Compound & Space group & Theory & Result \\
\hline
CaMg$_{3}$Rh$_{2}$ intermetallic & P6/mmm, hexagonal & r2SCAN & occupation n_4d per Rh atom 9.0; mean energy of the filled rhodium 4d states measured from the Fermi level -1.83 eV \\
C$_{10}$H$_{18}$MgN$_{12}$O$_{6}$ & P$\bar{1}$, triclinic & r²SCAN+rVV10 & occupation n_1s per H atom 0.5; barycentre of the filled part of the H 1s band referenced to the valence band edge E$_{v}$ -6.23 eV \\
Zr$_{3}$Ag$_{2}$In$_{4}$ intermetallic & C2/m, monoclinic & r2SCAN & occupation n_4d per Zr atom 3.1; mean energy of the filled zirconium 4d states measured from the Fermi level -1.67 eV; occupation n_4d per Ag atom 9.7; mean energy of the filled silver 4d states measured from the Fermi level -5.34 eV; occupation n_5s per In atom 1.1; mean energy of the filled indium 5s states measured from the Fermi level -6.30 eV \\
CoNi$_{6}$Al intermetallic & P4/mmm, tetragonal & r2SCAN & occupation n_3d per Co atom 7.7; mean energy of the filled cobalt 3d states measured from the Fermi level -3.02 eV; occupation n_3d per Ni atom 8.8; mean energy of the filled nickel 3d states measured from the Fermi level -2.31 eV; occupation n_3p per Al atom 2.5; mean energy of the filled aluminum 3p states measured from the Fermi level -4.43 eV \\
Ge$_{13}$Si$_{18}$P & Pm, monoclinic & r2SCAN & occupation n_4s per Ge atom 1.3; mean energy of the filled germanium 4s states measured from the Fermi level -10.14 eV; occupation n_4p per Ge atom 2.8; mean energy of the filled germanium 4p states measured from the Fermi level -4.52 eV; occupation n_3p per Si atom 2.7; mean energy of the filled silicon 3p states measured from the Fermi level -4.78 eV \\
CrN & Cmcm & r2SCAN & occupation n_3d per Cr atom 4.4; barycentre of the filled part of the Cr 3d band referenced to the valence band edge E$_{v}$ -2.61 eV; occupation n_2p per N atom 4.2; barycentre of the filled part of the N 2p band referenced to the valence band edge E$_{v}$ -4.23 eV \\
V$_{12}$Au$_{3}$Ge (vanadium gold germanide) & Pmmm, orthorhombic & r2SCAN & occupation n_3d per V atom 4.0; mean energy of the filled vanadium 3d states measured from the Fermi level -1.52 eV; occupation n_5d per Au atom 9.4; mean energy of the filled gold 5d states measured from the Fermi level -5.96 eV; occupation n_4s per Ge atom 1.4; mean energy of the filled germanium 4s states measured from the Fermi level -9.68 eV \\
Ag$_{2}$Zn$_{5}$ intermetallic & C2/m, monoclinic & r2SCAN & occupation n_4d per Ag atom 9.8; mean energy of the filled silver 4d states measured from the Fermi level -5.75 eV; occupation n_3d per Zn atom 10; mean energy of the filled zinc 3d states measured from the Fermi level -8.01 eV \\
Y$_{4}$MgZn$_{3}$ intermetallic & Pmmm, orthorhombic & r2SCAN & occupation n_4d per Y atom 2.5; mean energy of the filled yttrium 4d states measured from the Fermi level -1.52 eV; occupation n_3d per Zn atom 9.9; mean energy of the filled zinc 3d states measured from the Fermi level -7.09 eV \\
Sc$_{2}$ZrAg intermetallic & Imm2, orthorhombic & r2SCAN & occupation n_3d per Sc atom 1.8; mean energy of the filled scandium 3d states measured from the Fermi level -1.19 eV; occupation n_4d per Zr atom 3.3; mean energy of the filled zirconium 4d states measured from the Fermi level -1.20 eV; occupation n_4d per Ag atom 9.7; mean energy of the filled silver 4d states measured from the Fermi level -5.37 eV \\
Sc2Mg2CuAuZn2 & P-4m2 & r2SCAN & occupation n_3d per Sc atom 2.3; mean energy of the filled scandium 3d states measured from the Fermi level -1.71 eV; occupation n_3d per Cu atom 9.8; mean energy of the filled copper 3d states measured from the Fermi level -3.05 eV; occupation n_5d per Au atom 9.7; mean energy of the filled gold 5d states measured from the Fermi level -5.16 eV \\
Ba3Ag3In8 & Immm & r2SCAN & occupation n_5p per Ba atom 5.9; mean energy of the filled barium 5p states measured from the Fermi level -13.85 eV; occupation n_4d per Ag atom 9.8; mean energy of the filled silver 4d states measured from the Fermi level -4.92 eV; occupation n_5s per In atom 1.3; mean energy of the filled indium 5s states measured from the Fermi level -5.51 eV \\